First-principles data

r²SCAN gives rhombohedral Sc3Zr3TiN8 in R-3m an average interband dielectric loss factor ε″ over the 800–2500 nm band of 0.69.
r²SCAN gives orthorhombic Pd4GaBi in Pmna an average interband dielectric loss factor ε″ over the 800–2500 nm band of 48.
r²SCAN predicts that orthorhombic Hf3In5 in Cmmm has an average interband dielectric loss factor ε″ over the 800–2500 nm band of 34.
r²SCAN predicts that tetragonal Rh2Pt3Cu in P4/mmm has an average interband dielectric loss factor ε″ over the 800–2500 nm band of 86.
r²SCAN gives monoclinic Ca4Rh3C5 in C2/m an average interband dielectric loss factor ε″ over the 800–2500 nm band of 14.
r²SCAN predicts that orthorhombic IrIn2Sn in Cmcm has an average interband dielectric loss factor ε″ over the 800–2500 nm band of 38.
r²SCAN gives rhombohedral La2AgAl6Si4 in R-3m an average interband dielectric loss factor ε″ over the 800–2500 nm band of 18.
r²SCAN predicts that Pt7Ag6 in R-3m has an average interband dielectric loss factor ε″ over the 800–2500 nm band of 50.
r2SCAN+rVV10 gives tetragonal Ba4InP4 in P42/nmc an average interband dielectric loss factor ε″ over the 800–2500 nm band of 3.2.
r2SCAN+rVV10 gives rhombohedral CaMo6Te8 in R-3 an average interband dielectric loss factor ε″ over the 800–2500 nm band of 8.2.
r²SCAN gives Hf2BTe in R-3m an average interband dielectric loss factor ε″ over the 800–2500 nm band of 8.2.
r²SCAN gives tetragonal BaSn2 in I41/amd an average interband dielectric loss factor ε″ over the 800–2500 nm band of 29.
r²SCAN gives orthorhombic ScRu4Ga3 in Pmmm an average interband dielectric loss factor ε″ over the 800–2500 nm band of 36.
r2SCAN+rVV10 predicts that monoclinic Y4BiTeSe2 in P2/m has an average interband dielectric loss factor ε″ over the 800–2500 nm band of 18.
r²SCAN gives orthorhombic LaRe4GeSi in Amm2 an average interband dielectric loss factor ε″ over the 800–2500 nm band of 19.
r²SCAN gives orthorhombic Sc3OsZn2 in Cmmm an average interband dielectric loss factor ε″ over the 800–2500 nm band of 23.